{"formula": "Ta5Ge3 (tantalum germanide)", "sg": "I4/mcm", "xc": "r²SCAN", "Ta 5d projected DOS at the Fermi level (states/eV per Ta atom)": 0.55, "Ge 4s projected DOS at the Fermi level (states/eV per Ge atom)": 0.011, "Ge 4p projected DOS at the Fermi level (states/eV per Ge atom)": 0.084}
{"formula": "intermetallic Y2Ir3AuGa4", "sg": "P-4m2", "xc": "r²SCAN", "resistivity × MFP, worst axis [×10⁻¹⁶ Ω m²]": 27.8}
{"formula": "WMo", "sg": "P4/nmm", "xc": "r²SCAN", "colour parameter L*": 80, "a*": 1, "color parameter b*": 1, "chroma C*": 2}
{"formula": "CoCu2Al4", "sg": "C2/m", "case": "+1% biaxial strain in the (001) plane", "xc": "r²SCAN", "a-axis length [Å]": 8.420, "length of lattice vector b [Å]": 2.802, "cell parameter along the c axis [Å]": 7.913, "density [g/cm^3]": 5.236, "mean NN distance [Å]": 2.535, "shortest Cu–neighbor distance in the first coordination shell [Å]": 2.584}
{"formula": "Na2In2OSe3", "sg": "C2", "xc": "r²SCAN", "mean distance between the In site and its first-shell neighbors [Å]": 2.083}
{"formula": "SrMnTeO6", "sg": "P312", "xc": "r²SCAN+U and HSE06", "largest ωLO among the polar modes [1/cm]": 729}
{"formula": "Li5ScCl8", "sg": "Cmmm", "xc": "r²SCAN shifted to the HSE06 gap", "long-wavelength refractive index": 1.72, "high-frequency dielectric constant": 2.97, "index of refraction at 589 nm": 1.75, "long-wavelength birefringence": 0.012, "Δn(589 nm)": 0.014, "Abbe number": 41}
{"formula": "intermetallic Hf2AlBi3", "sg": "P-4m2", "xc": "r²SCAN", "spectral position of the reflectivity minimum [nm]": 690, "dip reflectance [%]": 46}
{"formula": "Eu(SH)I", "sg": "P63mc", "xc": "r²SCAN+rVV10", "formation energy from the elements [eV/atom]": -1.36}
{"formula": "ZnGa2SnP4 (zinc gallium tin phosphide)", "sg": "Pmn21", "xc": "HSE06", "theoretical E_gap [eV]": 1.79}
{"formula": "NaMo6Cl13 (sodium molybdenum chloride)", "sg": "P-1", "xc": "r²SCAN+U+rVV10", "mh at 5° to [100] [m0]": 8.3, "effective mass of holes in a direction inclined at 18° to [111] [m0]": 28, "effective mass of holes in a direction inclined at 18° to [01−1] [m0]": 41}
{"formula": "intermetallic WCu3", "sg": "Pm-3m", "xc": "AM05", "lowest q = 0 optical phonon frequency ν_opt (minus sign if imaginary) [1/cm]": 125.8}